* IrTe$_6$I$_3$ in R-3c, no. 167: r2SCAN+rVV10 cell volume (hexagonal axes) 2066 Å³, number of formula units Z 6, volume per atom 34.44 Å³
* Sc6Ru3Pd2 in Immm: SOGGA unit-cell volume 384.7 Å³, number of atoms in the cell 22, volume per atom 17.48 Å³
* C54 NbSi$_2$: MACE-MPA-0 (machine-learned potential) unit cell volume (Z = 8) 354.4 Å³
* Ti$_2$Rh$_6$B in Fm-3m, no. 225: PBE cell volume V (Z = 4) 491.0 Å³
* Sr2BaBN3 in P4/mmm: PBEsol volume of the conventional unit cell 130.2 Å³, number of atoms in the cell 7
* Zr4Ni4Sn3Sb in P-43m: r2SCAN cell volume V (Z = 1) 228.2 Å³
* InBPAs in P3m1, no. 156: PET-OMAD-S (machine-learned potential) volume of the conventional unit cell (12 atoms) 214.7 Å³, volume per atom 17.89 Å³
* Zr$_4$Fe$_7$Ge$_6$ in Im-3m, no. 229: PET-OMat-S (machine-learned potential) conventional cell volume (Z = 2) 498.2 Å³
* Tl$_2$SrF$_4$ in I4/mmm, no. 139: rev-vdW-DF2 unit cell volume (Z = 2) 285.6 Å³
* Cs2NaLiSiO4 in P1: MACE-MPA-0 (machine-learned potential) volume of the unit cell (Z = 2) 326.9 Å³
* Sc$_5$Al$_2$Sb$_7$ in C2/m, no. 12: PBEsol unit-cell volume 682.5 Å³, number of formula units Z 2, volume per atom 24.37 Å³
* ordered ZrS$_{0.5}$Se$_{1.5}$ in Pm, no. 6: rVV10 unit cell volume 152.1 Å³, number of atoms in the cell 6
* Ge$_3$Sb$_2$Se$_2$Te$_4$ in R3m, no. 160: optPBE-vdW cell volume (hexagonal axes) 983.6 Å³, number of atoms in the cell 33, volume per atom 29.81 Å³
* MgZnSeS in P1, no. 1: PBEsol conventional cell volume 175.4 Å³, number of formula units Z 2
* Pd4Cu3Al2 in P-3m1: r2SCAN volume of the unit cell 120.2 Å³, number of formula units Z 1, volume per atom 13.36 Å³
* TaV$_3$ in Fm-3m, no. 225: r2SCAN+SOC volume of the unit cell (16 atoms) 231.9 Å³